Computed values

BaRh2In2 (P4/nmm) was studied in r2SCAN, where its interband ε2 (0.5 eV) equals 69, its interband ε2 (0.75 eV) equals 46, its interband ε2 (1 eV) equals 43, its interband ε2 (1.25 eV) equals 31, its interband ε2 (1.5 eV) equals 24 and its interband ε2 (2 eV) equals 18.